NbMoRu6 (P4/mmm) was studied in DFT (PBE), where its unit cell volume (8 atoms) equals 115.7 Å³.

SrMgAu2Ga2 (C2/m) was studied in DFT (PBEsol), where its unit cell volume equals 253.6 Å³, its number of formula units Z equals 2 and its volume per atom equals 21.13 Å³.

Within PBEsol+D3, 3R-copper indium oxide is found to have a unit cell volume (hexagonal axes, Z = 3) of 164.4 Å³.

Within r²SCAN+rVV10, trigonal cadmium manganese sulfide (CdMn3S4) (#156) is found to have a unit cell volume of 177.0 Å³, a number of atoms in the cell of 8 and a volume per atom of 22.12 Å³.

Within PET-OMat-S (machine-learned potential), monoclinic Ge5SiN8 (#6) is found to have a unit cell volume of 172.7 Å³ and a number of formula units Z of 1.

Within DFT (PBE), Na3H5O2(SO4)2 (P-1) is found to have a unit cell volume (20 atoms) of 284.2 Å³ and a volume per atom of 14.21 Å³.

Within DFT (r2SCAN), rhombohedral CaZnSbH (#160) is found to have a unit cell volume (hexagonal axes, 12 atoms) of 255.8 Å³.

Within HSE06+D3, rhombohedral platinous iodide (#148) is found to have a unit cell volume (hexagonal axes) of 1653 Å³ and a number of formula units Z of 18.